According to r2SCAN+rVV10, MoO3 (Pc) has a unit cell volume (16 atoms) of 201.1 Å³.
According to r2SCAN+D3(BJ), wurtzite CdTe (P6_3mc) has a cell volume (Z = 2) of 137.7 Å³.
At the PBEsol level, GeSnO4 (P2_1/m) shows a cell volume V of 146.1 Å³ and a number of formula units Z of 2.
According to r2SCAN+rVV10, PbSr3Se4 (Cmcm) has a conventional cell volume of 957.8 Å³ and a number of formula units Z of 4.
According to PET-OMat-S (machine-learned potential), Rh2AgNi (I4/mmm) has a unit cell volume of 113.7 Å³ and a number of formula units Z of 2.
According to r2SCAN, LaI (P-6m2) has a cell volume of 68.72 Å³ and a number of atoms in the cell of 2.
According to HSE06, Zn4LaBa (P6/mmm) has a volume of the unit cell (6 atoms) of 157.9 Å³.
According to r2SCAN, ZnNi6Mn (P-6m2) has a unit-cell volume of 89.44 Å³ and a number of formula units Z of 1.
At the r2SCAN level, Cu4Y3Si4 (Immm) shows a cell volume V (Z = 2) of 368.3 Å³.
At the r2SCAN level, Sn2InAu2Si3 (P3m1) shows a cell volume V of 193.9 Å³, a number of atoms in the cell of 8 and a volume per atom of 24.24 Å³.
According to PBEsol, WMoNaCs3O8 (P3m1) has a cell volume of 282.0 Å³ and a number of formula units Z of 1.
At the r2SCAN level, BaLa2In2S7 (Pbam) shows a volume of the unit cell of 597.4 Å³, a number of atoms in the cell of 24 and a volume per atom of 24.89 Å³.